Calculated properties

Compound	Symmetry	Case	Theory	Sommerfeld coefficient γ [mJ/(mol K²)]	observed
As1 Co1 Ni1	F4̄3m, #216	-	PBEsol+DMFT	8.334	-
Mg1 N2 V1(112̄0) slab	R3̄m, #166	d_slab = 4.3 Å	PBEsol+DMFT	7.420	-
Pd6 Ta7	R3̄m, #166	-	PBEsol+DMFT	33.73	-
Co1 Cu1 Ni1	P4mm, #99	-	PBEsol+DMFT	58.47	-
Ag1 Co3 Cu4	Cm, #8	+3.38% shear deformation between [100] and [010]	PBEsol+DMFT	138.56	-
Ni1 Y2 Zn3	Pmm2, #25	-	PBEsol+DMFT	11.088	-
As1 Fe1 Ta1	P6̄2m, #189	-	PBEsol+DMFT	19.122	-
C2 Mn4 Pt1 Ta1	Immm, #71	-	PBEsol+DMFT	32.272	-
BaRhSnGe2	I4mm	-	PBEsol+DMFT	4.325	-
Al1 Cu1 Ir1 Ru1(1 1 0) slab	P4mm, #99	d_slab = 8.1 Å	PBEsol+DMFT	8.616	-
Cu2 Ir2 Ni1	R3̄m, #166	fixed Ir₂Cu₂Pd cell	PBEsol+DMFT	15.715	-
MgNbGa2	P4/mmm	-	PBEsol+DMFT	5.020	-
MnReAl10	Imm2	-	PBEsol+DMFT	7.28	-
rock-salt TiC	Fm-3m	+0.5% uniaxial strain along [110]	PBEsol+DMFT	0.686	unstrained TiC (B1 (NaCl type), Fm-3m): Sommerfeld coefficient = 0.51 mJ/(mol K²)
Mo1 Ta3(0 1 0) slab	P2₁/m, #11	d_slab = 9.2 Å	PBEsol+DMFT	8.588	-
SnV3S5Te3	P3m1	-	PBEsol+DMFT	60.19	-
Mo3 S8 V1	P6̄m2, #187	(0001) in-plane biaxial strain of -1.5%	PBEsol+DMFT	11.30	-
Fe1 Nb2 Zn1	Cmmm, #65	-	PBEsol+DMFT	14.072	-
N1 Ti1 V1	P4/nmm, #129	-	PBEsol+DMFT	4.971	-
cubic VC	-	-	PBEsol+DMFT	3.108	Sommerfeld coefficient = 3.14 mJ/(mol K²) (nearly stoichiometric, composition closest to 1:1)
Sb1 Ti1 Zn1	P4/nmm, #129	-	PBEsol+DMFT	9.396	-
Mo1 W2	Cmme, #67	-	PBEsol+DMFT	3.549	-
Co2 Pd1 Pt1	Pmmm, #47	fixed Co₂PtCu cell	PBEsol+DMFT	62.68	-
Au1 Bi4 Pd2	R3̄m, #166	under an applied pressure of 3 GPa	PBEsol+DMFT	6.083	-